DFT results

Calculations on W<sub>2</sub>Ta<sub>2</sub>Zr<sub>3</sub>HfSi<sub>4</sub> (space group Pm) with r2SCAN meta-GGA yield a unit-cell volume (12 atoms) of 207.0 Å³.
Calculations on In<sub>2</sub>Co (space group P4/mmm) with r2SCAN meta-GGA yield a unit cell volume of 58.59 Å³, a number of atoms in the cell of 3 and a volume per atom of 19.53 Å³.
With DFT (PBEsol), we obtain for Au<sub>5</sub>Ta (space group P2/m) a volume of the conventional unit cell of 102.7 Å³ and a number of formula units Z of 1.
Calculations on CdFe<sub>5</sub> (space group Cmmm) with HSE06 hybrid DFT yield a volume of the unit cell of 166.1 Å³ and a number of atoms in the cell of 12.